First-principles data

MACE-MPA-0 (machine-learned potential) gives trigonal AlAs2In2P (space group P3m1) a volume of the conventional unit cell of 158.2 Å³, a number of formula units Z of 1 and a volume per atom of 26.37 Å³.
PBEsol predicts that monoclinic CdHg2S3 (space group C2) has a unit cell volume (12 atoms) of 277.0 Å³.